[r2SCAN] sodium telluride in Fm-3m, ε_[001] = -3%, uniaxial: E_strain = 2.781 meV atom⁻¹, longitudinal stress in uniaxial tension (+) or compression (−) = -0.715 GPa
[MACE-MPA-0 (machine-learned potential)] zinc-blende cadmium selenide, -2.4% uniaxial deformation along [001], cell otherwise fixed: E_strain = 2.620 meV atom⁻¹, longitudinal stress in uniaxial tension (+) or compression (−) = -1.162 GPa
[PBE+D3(BJ)-ATM] KSrCO3F in P-6m2, ε_[0001] = +4.5%, uniaxial: E_strain = 8.262 meV atom⁻¹, longitudinal stress in uniaxial tension (+) or compression (−) = 3.362 GPa
[PBE+D3(BJ)] wurtzite silicon carbide, +1.6% biaxial strain in (0001), no Poisson relaxation: E_strain = 9.948 meV atom⁻¹, average in-plane stress (σxx + σyy)/2 (tensile > 0) = 9.166 GPa
[PET-MAD-S 1.6 (machine-learned potential)] antifluorite lithium selenide, ε_[111] = +1%, uniaxial: E_strain = 0.429 meV atom⁻¹, longitudinal stress in uniaxial tension (+) or compression (−) = 0.717 GPa
[rSCAN] SiGe in P-3m1, +3.6% uniaxial deformation along [0001], cell otherwise fixed: E_strain = 16.45 meV atom⁻¹, longitudinal stress in uniaxial tension (+) or compression (−) = 6.610 GPa
[Stillinger-Weber (force field)] ZnS in P63mc, +0.8% biaxial strain in the (0001) plane: E_strain = 0.737 meV atom⁻¹, average in-plane stress (σxx + σyy)/2 (tensile > 0) = 0.742 GPa
[PET-OMAD-S (machine-learned potential)] hexagonal molybdenum phosphide, +1.6% uniaxial deformation along [0001], cell otherwise fixed: E_strain = 4.704 meV atom⁻¹, longitudinal stress in uniaxial tension (+) or compression (−) = 6.568 GPa
[MACE-MPA-0 (machine-learned potential)] Pb2HfGeN4 in Cm, ε_[100] = +1%, uniaxial: E_strain = 0.511 meV atom⁻¹, longitudinal stress in uniaxial tension (+) or compression (−) = 0.966 GPa
[BLYP] BaAlGeH in P3m1, +2% biaxial strain in the (0001) plane, other dimensions held: E_strain = 6.644 meV atom⁻¹, average in-plane stress (σxx + σyy)/2 (tensile > 0) = 2.171 GPa
[SevenNet-0 (machine-learned potential)] Li2NbBiO6 in R3, ε_[1-100] = -1.6%, uniaxial: E_strain = 0.877 meV atom⁻¹, longitudinal stress in uniaxial tension (+) or compression (−) = -1.332 GPa
[r2SCAN] bismuth telluride iodide, 2D sheet, biaxial in-plane strain ε = +2%: E_strain = 4.730 meV atom⁻¹, mean in-plane stress (σxx + σyy)/2 (negative in compression) = 0.718 N/m